Computed values

According to HSE, V3NbO8 (P2/m) has a volume of the conventional unit cell (12 atoms) of 125.0 Å³ and a volume per atom of 10.42 Å³. At the GGA-PBEsol level, ZnHgS2 (I-42d) shows a unit-cell volume of 352.0 Å³ and a number of formula units Z of 4. According to GGA-PBEsol, ordered Hg0.5Zn0.5S0.5Te0.5 (P3m1) has a cell volume V of 106.0 Å³ and a number of atoms in the cell of 4. At the GGA-PBEsol level, Co3Ta8Si (P422) shows a conventional cell volume (Z = 1) of 183.7 Å³ and a volume per atom of 15.31 Å³.